Compound, Space group, Functional, Result
Cu5Li4, I4/mmm, PBEsol, unit cell volume 218.1 Å³; number of atoms in the cell 18
MgPt2In, P4/mmm, rev-vdW-DF2, conventional cell volume (Z = 1) 66.56 Å³